{"compound": "MoSTe/MoSSe heterobilayer", "method": "r²SCAN+rVV10", "interlayer binding energy [meV/Å²]": 17.85, "vertical distance between the layers [Å]": 3.707, "potential step due to the interface dipole [eV]": -0.089}